Computed values

At the r2SCAN+rVV10 level, Br6HgSrU [P-31c, no. 163] shows a magnetisation of 0.065 T.
At the r2SCAN meta-GGA level, FeIr4Ti5 [P4/mmm, no. 123] shows a colour CIELAB (L*) of 79, a colour CIELAB (a*) of -1, a colour CIELAB (b*) of 2 and a colour CIELAB (C*) of 2.
According to DFT (PBEsol), the (110) surface plane of AlCuNb [I4mm, no. 107] (12.2 Å thin film) has a work function of 4.26 eV.
According to r2SCAN+rVV10, CuBi2 [C2/m] has a nearest neighbours (Cu–Cu) of 2.59 Å and a nearest neighbours (Cu–Bi) of 2.81 Å.